First-principles data

When LuAg5 (C2/m, #12) is calculated with DFT-HSE06, the bulk elastic modulus is 80 GPa.